## Sc₃SBr₇ in P3m1
r2SCAN+rVV10 results
conduction-band effective mass: 2.10 m₀